Computed values

[HSE12s] MgScInSi in Pmmm: conventional cell volume = 78.31 Å³, number of formula units Z = 1, volume per atom = 19.58 Å³
[DFT-HSE06] KAlSeTe in P2221: unit-cell volume = 524.4 Å³, number of atoms in the cell = 16